tetragonal LiSr₄Si₄N₈F (P4nc, no. 104) | r2SCAN | isochoric heat capacity (50 K): 45 J/(mol K) | isochoric heat capacity (100 K): 128 J/(mol K) | isochoric heat capacity (200 K): 245 J/(mol K) | isochoric heat capacity (298 K): 313 J/(mol K) | isochoric heat capacity (600 K): 400 J/(mol K) | isochoric heat capacity (1000 K): 428 J/(mol K)
orthorhombic Y₂Ni₂In (Cmmm, no. 65) | r2SCAN | isochoric heat capacity (50 K): 47.5 J/(mol K) | isochoric heat capacity (100 K): 92.5 J/(mol K) | isochoric heat capacity (200 K): 115.0 J/(mol K) | isochoric heat capacity (298 K): 120.5 J/(mol K) | isochoric heat capacity (600 K): 123.5 J/(mol K) | isochoric heat capacity (1000 K): 124.5 J/(mol K)
rhombohedral Sr₃DyRhO₆ (R3̄c, no. 167) | r2SCAN | isochoric heat capacity (50 K): 41 J/(mol K) | isochoric heat capacity (100 K): 109 J/(mol K) | isochoric heat capacity (200 K): 191 J/(mol K) | isochoric heat capacity (298 K): 228 J/(mol K) | isochoric heat capacity (600 K): 261 J/(mol K) | isochoric heat capacity (1000 K): 270 J/(mol K)
monoclinic NdCrOS₂ (C2/m, no. 12) | r2SCAN | isochoric heat capacity (50 K): 17.5 J/(mol K) | isochoric heat capacity (100 K): 51.5 J/(mol K) | isochoric heat capacity (200 K): 92.0 J/(mol K) | isochoric heat capacity (298 K): 107.5 J/(mol K) | isochoric heat capacity (600 K): 120.0 J/(mol K) | isochoric heat capacity (1000 K): 123.0 J/(mol K)